Simulation summary

With r²SCAN+rVV10, we obtain for intermetallic Mg2ZrSn (#129) a calculated density of 4.90 g cm⁻³, a decomposition energy ΔE_d (compound minus competing phases) of 134 meV/atom, a cohesive energy of 3.49 eV atom⁻¹ and a D(E_F) of 0.56 per eV per atom.
Calculations on Ba2HfNbTe6 (barium hafnium niobium telluride) (#10) with DFT (r2SCAN) yield a calculated density of 6.16 g cm⁻³, a decomposition energy ΔE_d (compound minus competing phases) of 108 meV/atom, a cohesive energy of 4.25 eV atom⁻¹ and a D(E_F) of 0.44 per eV per atom.
Calculations on CsIr2Sb2 (cesium iridium antimonide) (#139) with r²SCAN+rVV10 yield a calculated density of 9.26 g cm⁻³, a cohesive energy of 4.68 eV atom⁻¹ and a D(E_F) of 0.29 per eV per atom.
Calculations on β-Si3N4 (P63/m) with DFT (r2SCAN) yield a calculated density of 3.20 g cm⁻³, a decomposition energy ΔE_d (compound minus competing phases) of -498 meV/atom and a cohesive energy of 6.01 eV atom⁻¹. Experiment gives it a density of 3.2 g/cm³ (ceramic, hot-pressed, >95% Si3N4). Experiment gives Si3N4 (hexagonal) a cohesive energy of 5.93 eV per atom (atomization energy from thermochemical data at 298 K).
Calculations on HfVB4 (Pbam) with DFT (r2SCAN) yield a calculated density of 8.30 g cm⁻³, a decomposition energy ΔE_d (compound minus competing phases) of 120 meV/atom, a cohesive energy of 6.77 eV atom⁻¹ and a D(E_F) of 0.27 per eV per atom.
Calculations on a random alloy of Gd0.75Y0.25TaO4 (C2/c) with DFT (r2SCAN) yield a calculated density of 8.50 g cm⁻³ and a unit-cell volume increase over the Vegard value of 0.0 %.
Calculations on SbS2 (P21) with r²SCAN+rVV10 yield a calculated density of 4.28 g cm⁻³, a decomposition energy ΔE_d (compound minus competing phases) of 21 meV/atom and a cohesive energy of 3.23 eV atom⁻¹.
With r²SCAN+rVV10, we obtain for Cs2Sc3MgIr8Al2Ge2 (I4/mmm) a calculated density of 10.44 g cm⁻³, a cohesive energy of 5.80 eV atom⁻¹ and a D(E_F) of 0.474 per eV per atom.